Computed values

* CaAgSbTe3 in P21/m, F on Te's site, site 2e at 0.58 0.25 0.34, in the growth that favours it most: r2SCAN+rVV10 with HSE06 band edges formation energy with the Fermi level at midgap 1.57 eV
* rhombohedral Sb2Te2S in R-3m, Te_i defect, Δμ at the growth limit of lowest defect ΔH_f: r2SCAN+rVV10 with HSE06 band edges (remark: further charges may be stable) formation energy with the Fermi level at midgap 2.10 eV
* kesterite Ag2ZnGeS4, Al_Ge defect, Δμ at the growth limit of lowest defect ΔH_f: r2SCAN with HSE06 band edges formation energy with the Fermi level at midgap 0.16 eV
* monoclinic ordered MgSiAs1.5P0.5 in C2, V_Mg defect, Δμ at the growth limit of lowest defect ΔH_f: r2SCAN with HSE06 band edges formation energy with the Fermi level at midgap 1.94 eV
* Mg2Si2AsP3 in C2, As vacancy, in the growth that favours it most: r2SCAN with HSE06 band edges formation energy with the Fermi level at midgap 2.90 eV
* cubic aluminum nitride in F-43m, V_N defect, Δμ at the growth limit of lowest defect ΔH_f: r2SCAN with HSE06 band edges formation energy with the Fermi level at midgap 1.15 eV
* tetragonal tungsten oxide tetrafluoride (WOF4) in I4, V_F defect, Δμ at the growth limit of lowest defect ΔH_f: r2SCAN+rVV10 with HSE06 band edges formation energy with the Fermi level at midgap 0.08 eV
* TlLuTe2 in R-3m, F on Te's site, in the growth that favours it most: r2SCAN+rVV10 with HSE06 band edges formation energy with the Fermi level at midgap 1.97 eV
* tetragonal magnesium bismuthate (Bi2MgO6) in P4_2/mnm, Sn_Bi defect, chemical potentials set by the host's decomposition products: r2SCAN with HSE06 band edges (remark: further charges may be stable) formation energy with the Fermi level at midgap 1.71 eV
* monoclinic PtN2S2 in C2/m, O_N defect, chemical potentials set by the host's decomposition products: r2SCAN+rVV10 with HSE06 band edges formation energy with the Fermi level at midgap 2.34 eV
* NdBi2O4I in P4/mmm, I on O's site, in the growth that favours it most: r2SCAN with HSE06 band edges formation energy with the Fermi level at midgap 3.95 eV
* monoclinic PdGeSeS2 in C2/m, S_i defect, Δμ at the growth limit of lowest defect ΔH_f: r2SCAN+rVV10 with HSE06 band edges (remark: further charges may be stable) formation energy with the Fermi level at midgap 1.83 eV
* tetragonal bismuth oxytelluride (Bi2O2Te) in I4/mmm, V_O defect, Δμ at the growth limit of lowest defect ΔH_f: r2SCAN with HSE06 band edges (remark: further charges may be stable) formation energy with the Fermi level at midgap 0.82 eV
* monoclinic Sr4BiI5 in C2/m, Li_Sr defect, most favourable growth environment for this defect, position 4i, (x, y, z) = (0.5, 0, 0.76): r2SCAN+rVV10 with HSE06 band edges (remark: further charges may be stable) formation energy with the Fermi level at midgap 0.54 eV
* tetragonal AgZn2AlTe4 in I-42m, N_Te defect, Δμ at the growth limit of lowest defect ΔH_f: r2SCAN+rVV10 with HSE06 band edges formation energy with the Fermi level at midgap 3.10 eV
* hexagonal molybdenum dinitride (MoN2) in P6_3/mmc, S_N defect, chemical potentials set by the host's decomposition products: r2SCAN with HSE06 band edges formation energy with the Fermi level at midgap 3.15 eV